crystal & symmetry & case & functional & result \\
\hline
lanthanum nickel phosphide (LaNi$_2$P$_2$) & I4/mmm & (001)-oriented surface, terminated by a half layer of La, with P beneath & r2SCAN & outer atoms move out from slab middle (La) -0.36 Å \\
La2TeF4 & R-3m & (0001) surface, ending in F over F and La & r2SCAN & outer atoms move out from slab middle (F) -0.09 Å \\
magnesium beryllium selenide (MgBe$_2$Se$_3$) & Cc & (010)-oriented surface, MgBeSe-terminated, with Se beneath & r2SCAN & outer atoms move out from slab middle (Mg) -0.35 Å; outer atoms move out from slab middle (Be) -0.49 Å; outer atoms move out from slab middle (Se) 0.07 Å \\
zirconium lead sulfide (Zr$_5$Pb$_3$S) & P6$_3$/mcm & (0001)-oriented surface, terminated by a half layer of Zr$_2$S, with Zr$_3$Pb$_3$ beneath & r2SCAN & outer atoms move out from slab middle (Zr) -0.28 Å; outer atoms move out from slab middle (S) -0.04 Å \\
Sr$_3$Ge$_2$As$_4$ & P2$_1$/c & (10-1)-oriented surface, Ge-terminated, with GeAs beneath & r²SCAN+rVV10 & outer atoms move out from slab middle (Ge) -1.08 Å \\
rhombohedral boron monosulfide & - & (0001)-oriented surface, S-terminated, with B beneath & r²SCAN+rVV10 & outer atoms move out from slab middle (S) 0.00 Å \\
Ca$_2$Bi$_2$O$_2$S$_3$ & C2/m & (20-1)-oriented surface, S-terminated, with Bi beneath & r2SCAN & outer atoms move out from slab middle (S) -0.67 Å \\
barium strontium vanadium oxide (BaSr$_2$V$_2$O$_8$) & R-3m & (0001)-oriented surface, Sr-terminated, with 3 O beneath & r2SCAN & outer atoms move out from slab middle (Sr) -0.20 Å \\